Simulation summary

PbAs2O6 in P-31m by GGA-PBEsol → density 6.538 g/cm³, mean nearest-neighbor separation 1.932 Å, a-axis length 4.925 Å, c-axis length 5.478 Å, mean bond length between the Pb site and its 6 nearest neighbours 2.537 Å [measured: density 6.42 g/cm³ (288 K), a = 4.87, c = 5.49 Å (PbSb2O6 type)]
NbRuCN in R3m by GGA-PBEsol → density 8.691 g/cm³, mean nearest-neighbor separation 2.062 Å, a-axis length 3.149 Å, c-axis length 14.69 Å, mean bond length between the Ru site and its 6 nearest neighbours 2.212 Å
Ga2S3 in R-3c by GGA-PBEsol (remark: doubtful) → calculated min. direct gap 0.783 eV [measured: Ga2S3 (Cc): band gap 3.2 eV]
InTeI in P21/c, nanosheet, 1L by r²SCAN+D3(BJ) → cleaving energy 0.21 J/m2
lutetium oxide iodide (LuOI) in Amm2 by r²SCAN+rVV10 → density 7.39 g/cm³, cohesive energy of the solid 5.87 eV atom⁻¹
KNaRu3As3 in P4mm by r²SCAN+rVV10 → density 6.08 g/cm³, ΔE vs. competing phases 27 meV atom⁻¹, cohesive energy of the solid 4.35 eV atom⁻¹, DOS at the Fermi level 0.37 per eV per atom
AlIn2P2As in I-4m2 by GFN1-xTB (tight binding) → mean atomic volume 24.8 Å^3/atom
TaBeB in P-6m2 by r²SCAN → ρph(300 K) along the best-conducting direction (r2SCAN) 13.49 μΩ-cm, resistivity anisotropy ρ_max/ρ_min (r2SCAN) 1.21, Ziman resistivity ρe-ph at T = 77 K (r²SCAN) 1.63 μΩ-cm, temperature coefficient of resistivity (TCR) due to electron-phonon scattering at 300 K, calculated with r2SCAN 0.468 % per K, τ_Drude (300 K, r2SCAN) 111.6 fs, intraband plasma energy at the r2SCAN level 1.70 eV
ordered In0.25Ga0.25Al0.5N in I-42m by GGA-PBEsol → lowest zone-center optical phonon frequency (negative if imaginary) 173.3 cm⁻¹, mean κ_lat (T = 300 K) 79.42 W/m·K, κph(300 K) perpendicular to the c axis 89.09 W/m·K, phonon thermal conductivity along the c-axis at 300 K 60.07 W/m·K, κl,avg (300 K, no isotope scattering) 80.84 W/m·K
ScSrF5 in C2/c by r²SCAN+rVV10 → mean atomic volume 16.9 Å^3/atom
ordered AlP0.2As0.8 in R3m, biaxial ε∥ = +0.5%, (0001) plane by GGA-PBEsol → mean atomic volume 22.6 Å^3/atom
Fe2Sr4O7 in C2/m, double counting: following, kelvin: 600 by PBEsol+DMFT at 600 K → minimum of the magnetic-ion character at the VBM and at the CBM (DMFT, 0 if gapless or if the gap is set by a wide band) 44 %
LiAuSn in P63/mmc by linear response in PBEsol → EPC constant λ 0.61
In2GaAlSb4 in P-42m by DFT-LDA → lowest zone-center optical phonon frequency (negative if imaginary) 38.86 cm⁻¹
TiPdGe in F-43m by PET-OMat-S+D3(BJ) (machine-learned potential) → bulk modulus 153 GPa
Co2MnO4 in Fd-3m by r²SCAN → maximum on-site magnetic moment 3.79 μ_B, μ_0M_s 0.00 T, energy gain of the FM state over the most stable alternative spin configuration -20 meV per magnetic atom [measured: saturation moment per atom 0.0057 μB (spinel)]
potassium tetrachloroiodate(III) (KICl4) in P4/mcc by HSE → calculated band gap 3.07 eV
inverse perovskite PbBa3O by r²SCAN+rVV10 → net magnetization 0.00 μB per atom
Ag4Lu in I4/m by GGA-PBE → heat of formation -0.22 eV atom⁻¹
SnNa3RbO3 in R-3 by r²SCAN → net magnetization 0.00 μB per atom
InKS2 in R-3m, (11-20) slab, 7.9 Å thick film by r²SCAN → surface EA 2.49 eV
In4Pt4Ca3 in I-43m by r²SCAN → mean atomic volume 24.3 Å^3/atom
TaZr2CN2 in I4/mmm by r²SCAN → net magnetization 0.00 μB per atom
dwornikite (NiSO4·H2O) by r²SCAN+rVV10 → maximum on-site magnetic moment 1.69 μ_B, μ_0M_s 0.00 T, energy gain of the FM state over the most stable alternative spin configuration -3 meV per magnetic atom
Bi2Se2Te, neutral Te vacancy defect (v_Te) in a sheet, 35-atom simulation cell by rSCAN → EA 4.84 eV
ordered CsGa0.5Al0.5H2 in P21/m by HSE → calculated band gap 1.40 eV
Al2InN3 in I-4m2 by GGA-PBEsol → bulk modulus 178 GPa
double perovskite Ba2YSbO6 in Fm-3m by r²SCAN (remark: without LO-TO splitting) → highest-frequency Γ mode without LO–TO splitting 760 cm⁻¹
SnGaCa2 in Amm2 by anisotropic Eliashberg theory in PBEsol → superconducting transition temperature from anisotropic Eliashberg theory 0.0 K
Lu2BaS4 in Amm2 by r²SCAN+rVV10 → density 5.45 g/cm³, ΔE vs. competing phases 101 meV atom⁻¹, cohesive energy of the solid 5.74 eV atom⁻¹ [measured: Lu2BaS4 (CaFe2O4 type, Pnma): density 5.99 g/cm³ (X-ray density)]
zinc-blende beryllium selenide in F-43m, under 3 GPa pressure by GGA-PBEsol → mean atomic volume 16.4 Å^3/atom
RbAuF2 in R-3m by HSE → calculated min. direct gap 5.39 eV